Computed values

Co3MoNi4 (No. 139); r²SCAN; magnetisation 0.90 T; spin polarisation at Fermi level -44 %
RbBSe3 (P21/c), As on Se's site, site 4e at 0.44 0.68 0.68; r2SCAN+rVV10 with HSE06 band edges; transition level above valence band (+1/0) 0.52 eV; transition level below conduction band (+1/0) 1.98 eV; transition level above valence band (0/-1) 0.88 eV; transition level below conduction band (0/-1) 1.62 eV
O3PbZr (No. 167); r²SCAN; field gradient Vzz (Pb) 16.1 ×10²¹ V/m²; field gradient's asymmetry (Pb) 0.00; field gradient Vzz (Zr) 2.01 ×10²¹ V/m²; field gradient's asymmetry (Zr) 0.00; quadrupole coupling size (Zr) 8.57 MHz; highest NQR line (Zr) 2.57 MHz
AsOsTe (No. 14); r²SCAN; electrons per atom (filled shells, Os 5d) 7.1; band centre from the valence band top (filled shells, Os 5d) -2.35 eV; electrons per atom (filled shells, As 4s) 1.7; band centre from the valence band top (filled shells, As 4s) -11.14 eV; electrons per atom (filled shells, As 4p) 3.4; band centre from the valence band top (filled shells, As 4p) -3.61 eV
interface of β-Al0.5Ga1.5O3 with β-Al1.5In0.5O3 (substrate: β-Al0.5Ga1.5O3(−201)); a dielectric-dependent hybrid + SOC (remark: this method failed a lab check: barrier for holes); hole barrier from the first layer into the second -0.0271 eV
BaMn2STe2 (No. 59); r2SCAN+rVV10; net moment 0.0 μB per atom
Sc2IrPt3Ge4 (P-4m2); r²SCAN; electrons per atom (filled shells, Sc 3d) 1.8; band centre from the Fermi level (filled shells, Sc 3d) -2.07 eV; electrons per atom (filled shells, Pt 5d) 9.0; band centre from the Fermi level (filled shells, Pt 5d) -4.23 eV; electrons per atom (filled shells, Ir 5d) 8.1; band centre from the Fermi level (filled shells, Ir 5d) -3.32 eV
AlNi2Zn (No. 225); r²SCAN; permittivity at 633 nm (ε1) -5.6; permittivity at 633 nm (ε2) 10